DFT results

Q: What does Meep, on r2SCAN+rVV10 with the gap of HSE06 give for P2Te2O9 (Cc)?
A: The metalens zone efficiency at 532 nm is 23.5 %.